Computed values

crystal & symmetry & method & bulk modulus in HSE06 [GPa] & shear modulus in HSE06 [GPa] & Young's modulus in HSE06 [GPa] \\
\hline
Rb3AuSn4 & Pmmn & HSE06 & 15 & 8 & 20 \\